{"compound": "H6MgSr2", "space_group": "P-3m1", "method": "r2SCAN", "crystallographic density Dx [g/cm3]": 3.15, "energy above the convex hull of competing phases [meV atom⁻¹]": 4, "cohesive energy (E_coh) [eV atom⁻¹]": 2.69}